Simulation summary

Bi2CuPaS6 (R3) by r2SCAN+rVV10 → energy above hull 79 meV/atom, cohesive energy 4.28 eV/atom, density 5.98 g/cm³, formation energy with spin-orbit coupling -0.769 eV/atom
Sr3Pd2Ag4 (C2/m) by r2SCAN → shear modulus 17.9 GPa, Young's modulus 47.8 GPa, Poisson ratio 0.33, density 6.61 g/cm³, hydrostatic bulk modulus 42.5 GPa, universal anisotropy index 0.63
cubic yttrium sesquioxide, Pt interstitial defect by DD-RSH-CAM (remark: further charges may be stable) → transition level above valence band (+4/+2) 2.41 eV, transition level below conduction band (+4/+2) 4.65 eV, transition level above valence band (+2/0) 3.37 eV, transition level below conduction band (+2/0) 3.69 eV, transition level above valence band (-2/-3) 6.76 eV
chalcopyrite lithium gallium ditelluride, (110) surface by r2SCAN+rVV10 → surface ionization energy 5.81 eV
RbPaNpO6 (Imma) by r2SCAN → electron mass (along b) 1.6 m_e, electron mass (along c) 26 m_e, electron mass (along a) 30 m_e
PtGeF6 (C2/m) by r2SCAN+rVV10 → field gradient Vzz (Ge) -15.6 ×10²¹ V/m², field gradient's asymmetry (Ge) 0.06, quadrupole coupling size (Ge) 73.9 MHz, highest NQR line (Ge) 12.3 MHz
amorphous Ta0.74Si0.15Zr0.11O2.37 by r2SCAN with HSE06's shift (remark: a learned potential made the glass) → calculated Tauc gap 4.75 eV, refractive index at 633 nm 2.018
V3(P2S6)2 (C2) by r2SCAN+rVV10 → states at the Fermi level 0.26 per eV per atom